First-principles data

r²SCAN predicts that ScBeCH (P3m1) has a V/N of 8.0 Å3/atom. DD-r2SCANH with spin-orbit coupling gives Ag1 I1 Pb1 Te1 (No. 156) a lowest direct band-to-band transition energy minus band gap in DD-r2SCANH of 0.07 eV. r²SCAN predicts that Br2 Cl1 Ga1 O6 (No. 11) has a density of 3.18 g/cc, an E_compound − E_competing phases of 314 meV/atom and an E_coh of 2.62 eV/atom. r2SCAN+rVV10 predicts that La1 Li1 S2 (No. 166) has a density of 3.81 g/cc, an E_compound − E_competing phases of 66 meV/atom and an E_coh of 5.09 eV/atom. GGA-PBEsol gives In2GaN3 (P-3m1) a density of 8.198 g/cc, an average distance from each atom to its closest neighbor of 2.235 Å, a lattice parameter along the a axis of 3.190 Å, a cell parameter along the c axis of 7.846 Å and an average In-site bond length (6 nearest neighbors) of 2.303 Å. GGA-PBEsol predicts that CdHgSe2 (R3m) has a density of 6.829 g/cc, an average distance from each atom to its closest neighbor of 2.646 Å, a lattice parameter along the a axis of 4.331 Å, a cell parameter along the c axis of 21.15 Å and an average Hg-site bond length (4 nearest neighbors) of 2.657 Å. PET-OMat-S (machine-learned potential) predicts that Si3 Sn1 (No. 115) (-2.4% uniaxial strain along [100]) has a total energy per atom referenced to zero strain of 4.868 meV/atom and a uniaxial stress (tension positive) of -2.780 GPa. SCC-DFTB (tight binding) predicts that diamond cubic Si (Fd-3m) has a relative energy ΔE vs. the lonsdaleite-type polymorph of -9.84 meV/atom.